Computed values

Y(OH)Se [P6<sub>3</sub>mc]; r²SCAN+rVV10; volume of the conventional unit cell 127.8 Å³; number of atoms in the cell 8; volume per atom 15.97 Å³
Zr<sub>2</sub>V<sub>2</sub>Rh [I4/mmm]; r2SCAN; unit cell volume (Z = 2) 172.8 Å³
LaYRuPd [F-43m]; r2SCAN; volume of the unit cell (Z = 4) 350.7 Å³
GaAl2P3 [Immm]; GFN1-xTB (tight binding); unit cell volume (12 atoms) 212.2 Å³
KLaZr2O6 [Amm2]; SevenNet-l3i5 (machine-learned potential); conventional cell volume 295.1 Å³; number of formula units Z 2
Ni<sub>4</sub>AlPSe<sub>4</sub> [R3m]; r²SCAN+rVV10; unit-cell volume (hexagonal axes, 30 atoms) 517.5 Å³
Zr<sub>5</sub>Sb<sub>4</sub> [P6<sub>3</sub>/mcm]; r2SCAN; volume of the unit cell (Z = 2) 401.0 Å³
lithium hexafluoroniobate [Fm-3m]; r2SCAN; cell volume (Z = 4) 472.0 Å³
SrMg<sub>5</sub>Te<sub>6</sub> [C2/m]; PBEsol; unit cell volume 659.0 Å³; number of atoms in the cell 24
La<sub>3</sub>PAs<sub>2</sub> [Immm]; PBEsol; cell volume 334.8 Å³; number of formula units Z 2
MgCo<sub>6</sub>SbAs<sub>3</sub> [P-6m2]; r2SCAN; unit cell volume (Z = 1) 151.4 Å³
W<sub>2</sub>MoGa<sub>2</sub> [P4/mbm]; PET-OMAD-S (machine-learned potential); cell volume V 149.0 Å³; number of formula units Z 2
thortveitite-type YPS; MACE-MPA-0 (machine-learned potential); unit-cell volume (Z = 2) 296.0 Å³; volume per atom 13.45 Å³
NaHgSb [P4/nmm]; r2SCAN; volume of the conventional unit cell 166.6 Å³; number of formula units Z 2; volume per atom 27.76 Å³
trigonal PdZnSb₂ [No. 164]; vdW-DF2; unit cell volume (Z = 1) 100.7 Å³
SrCaIr<sub>2</sub>Fe<sub>2</sub>Si<sub>4</sub> [C222]; PET-OMat-S (machine-learned potential); unit-cell volume 337.6 Å³; number of formula units Z 2
Ca<sub>3</sub>Ag<sub>2</sub>Zn [Cmmm]; WC; cell volume 286.6 Å³; number of formula units Z 2
AuAsTe [C2/m]; PBEsol; conventional cell volume (12 atoms) 292.7 Å³
ZrNiIr [P6<sub>3</sub>/mmc]; r2SCAN; unit cell volume (Z = 2) 89.76 Å³
Th<sub>2</sub>N<sub>2</sub>BrCl [P4mm]; PBEsol; unit cell volume 118.1 Å³; number of formula units Z 1; volume per atom 19.69 Å³
sodium carbodiimide [C2/m]; HSE12s; volume of the conventional unit cell 129.5 Å³; number of atoms in the cell 10
SrCaAuO<sub>2</sub>Cl [P2/m]; HSE06; volume of the unit cell (Z = 2) 248.2 Å³
KRb3Sr4Bi4 [I4mm]; Hartree-Fock+SOC; unit cell volume 1278 Å³; number of formula units Z 2
Mo<sub>3</sub>Pt<sub>2</sub>NiSi<sub>3</sub> [P3m1]; PBEsol; unit-cell volume (Z = 1) 144.0 Å³
Mg<sub>3</sub>Ag<sub>2</sub> [P4<sub>1</sub>32]; r2SCAN; volume of the unit cell (20 atoms) 387.2 Å³
Tm<sub>2</sub>VCo<sub>5</sub>B<sub>2</sub> [P4/mbm]; PBE; conventional cell volume 240.8 Å³; number of atoms in the cell 20
Zr<sub>2</sub>Mo<sub>3</sub>Ge<sub>4</sub> [P2<sub>1</sub>/c]; PBEsol; cell volume V (18 atoms) 293.2 Å³
Ni2AgCuIn2 [P3m1]; MACE-MPA-0 (machine-learned potential); unit cell volume 93.64 Å³; number of atoms in the cell 6; volume per atom 15.61 Å³
P<sub>4</sub>SO<sub>6</sub> [P2<sub>1</sub>/c]; r²SCAN+rVV10; volume of the conventional unit cell 699.1 Å³; number of atoms in the cell 44; volume per atom 15.89 Å³
ZnPbPAs [P3m1]; PET-OMAD-S (machine-learned potential); volume of the conventional unit cell (4 atoms) 98.80 Å³
SrIrIn<sub>5</sub> [P4/mmm]; r2SCAN; cell volume (Z = 1) 171.3 Å³; volume per atom 24.47 Å³
HfTiZr<sub>2</sub>Co<sub>2</sub>Si<sub>6</sub> [Cm]; SevenNet-l3i5 (machine-learned potential) (remark: doubtful: it relaxed to a cell whose proportions differ from the given one's by over 8%); unit cell volume 382.3 Å³; number of formula units Z 2